DFT results

Calculations on CoPtSi4 in P4/mmm, no. 123 with PET-OMat-S (machine-learned potential) yield an elastic constant C44 of 45.58 GPa, a Hill-averaged Poisson ratio of 0.360, a longitudinal sound velocity vl (polycrystalline) of 5.503 km/s, a shear sound speed (polycrystalline) of 2.577 km/s and an elastic-constant Debye temperature TD of 354.9 K.